Computed values

Within r2SCAN, ordered Ga₀.₅Al₀.₅N [No. 26] (remark: signs depend on the cell's orientation) is found to have a piezoelectric charge coefficient d15 of -2.9 pC/N, a piezoelectric charge coefficient d24 of -2.9 pC/N, a piezoelectric charge coefficient d31 of -1.6 pC/N, a piezoelectric charge coefficient d32 of -1.6 pC/N and a piezoelectric charge coefficient d33 of 3.3 pC/N.

Mg₂YZn₃ [No. 123] was studied in PET-MAD-S 1.6 (machine-learned potential), where its Voigt–Reuss–Hill shear modulus equals 28.94 GPa, its Young's modulus E in the Hill approximation equals 74.03 GPa, its c11 equals 72.58 GPa, its c12 equals 47.71 GPa, its c13 equals 43.60 GPa and its c33 equals 88.69 GPa.

Li2SnGeS4 [Cm] (-0.5% biaxial strain in the (100) plane) was studied in LDA, where its electron band mass equals 0.45 m₀.

DyLuCu₂O₂Se₂ [No. 99] was studied in r2SCAN, where its electron band mass equals 0.25 m₀.

Within r2SCAN+U, K₂PbNpCl₈ [No. 10] is found to have a mean K Bader volume of 22.0 Å^3, a mean Pb Bader volume of 25.8 Å^3, a mean Np Bader volume of 18.5 Å^3 and a mean Cl Bader volume of 37.3 Å^3.

Within PBEsol, LaAuO₂ [No. 13] is found to have a lowest optical phonon frequency at Γ (imaginary shown as negative) of 23.80 cm⁻¹.

Within r2SCAN, SrO₂ [No. 62] is found to have an EFG Vzz (Sr) of -4.18 ×10²¹ V/m², a Sr-site field-gradient asymmetry parameter of 0.90, a magnitude of e²qQ/h at the Sr site of 30.8 MHz and a highest pure quadrupole resonance frequency of strontium of 4.78 MHz.

Within r2SCAN, YbCd [Pm-3m] is found to have a wavelength of the reflectance dip of 530 nm and a dip reflectance of 46 %.

Within PET-OMat-S (machine-learned potential), Pb₃S₂Se [No. 15] (-2.4% biaxial strain in the (001) plane) (remark: without LO-TO splitting) is found to have a highest Γ-point phonon frequency of 208 cm⁻¹.

CsCmTe4 [P4/nbm] was studied in r2SCAN+rVV10, where its hull distance equals 0.0 meV atom⁻¹, its cohesive energy Ec equals 3.58 eV atom⁻¹, its ρ equals 6.57 g/cm³, its total magnetic moment equals 0.00 μB per formula unit and its formation energy with SOC equals -1.073 eV atom⁻¹.

Within r2SCAN+U, ZnMnSnF6 [P-31c] is found to have a net magnetic moment μ of 0.56 Bohr magnetons per atom.

Within G0W0@r2SCAN (with r2SCAN's spin-orbit coupling added), Ba₂CdTe₃ [No. 62] is found to have a computed direct QP gap (G₀W₀+SOC) of 2.46 eV and a computed Eg,dir − Eg (G0W0+SOC) of 0.00 eV.

PdPt5Bi [P4/mmm] was studied in r2SCAN, where its width of the energy range where the principal components of Re ε differ in sign equals 0.00 eV and its interband ε2 averaged over 800–2500 nm equals 60.

Within r2SCAN, YMn₃Ge₂ [No. 12] is found to have an Y 4d partial density of states at the Fermi level per eV per Y atom of 0.60, a Mn 3d partial density of states at the Fermi level per eV per Mn atom of 0.91, a Ge 4s partial density of states at the Fermi level per eV per Ge atom of 0.019 and a Ge 4p partial density of states at the Fermi level per eV per Ge atom of 0.14.

TaFeNi₂ [No. 123] was studied in r2SCAN + SOC, where its orbital magnetic moment of tantalum with spins along c equals -0.038 μ_B, its orbital magnetic moment of iron with spins along c equals 0.060 μ_B, its orbital magnetic moment of nickel with spins along c equals 0.005 μ_B, its Ta orbital magnetic moment (spin quantization axis along a) equals -0.026 μ_B and its Ni orbital magnetic moment (spin quantization axis along a) equals 0.007 μ_B.

Sc₅Mg₂Rh₂Cu [No. 127] was studied in r2SCAN, where its ħω_p equals 2.79 eV, its rms electron group velocity at EF equals 2.81 ×10⁵ m/s, its interconnect figure of merit ρλ equals 20.0 ×10⁻¹⁶ Ω m², its lowest plasma frequency ωp equals 2.24 eV, its maximum plasma frequency equals 3.64 eV and its ρλ along the most favorable axis equals 13.3 ×10⁻¹⁶ Ω m².

CeOCl [P4/nmm] was studied in r2SCAN+U, where its compression modulus equals 77 GPa.

La₆CP₂ [No. 14] was studied in r2SCAN+rVV10, where its mean La Bader volume equals 28.9 Å^3, its mean C Bader volume equals 17.2 Å^3 and its mean P Bader volume equals 30.7 Å^3.

V₂Au₃P₃ [No. 187] was studied in r2SCAN+rVV10, where its net magnetic moment μ equals 0.00 Bohr magnetons per atom.

Within LDA, LaGe₅ [No. 71] (+2.25% biaxial strain in the (100) plane) is found to have a lowest optical phonon frequency at Γ (imaginary shown as negative) of 75.62 cm⁻¹.

Within r2SCAN + SOC, electrons in V₂O₅ [No. 9] is found to have a S at carrier concentration 1e+18 cm⁻³ and T = 900 K of -714 μV/K, a S at carrier concentration 1e+19 cm⁻³ and T = 900 K of -516 μV/K, a S at carrier concentration 1e+20 cm⁻³ and T = 900 K of -319 μV/K and a S at carrier concentration 1e+21 cm⁻³ and T = 900 K of -135 μV/K.

Ba₆Ru₂ON₆ [No. 148] was studied in HSE06, where its electronic contribution to the dielectric constant equals 7.37, its refractive index n equals 2.71, its linear birefringence equals 0.327, its normal-incidence reflectance below the band gap equals 0.213 and its electronic part of the polarisability (αel) equals 52.4 Å³ per formula unit.

The point defect V_Zn⁰ in ordered ZnTe₀.₅Se₀.₅ [No. 8] (site 2a at 0.24 0 0.75, Zn-rich) was studied in r2SCAN+rVV10, where its ΔEf equals 2.65 eV.

Ga₂VMoO₆ [No. 15] (at 300 K) was studied in r2SCAN+U, where its 50% thermal conductivity accumulation frequency equals 60 cm⁻¹ and its 90% thermal conductivity accumulation frequency equals 182 cm⁻¹.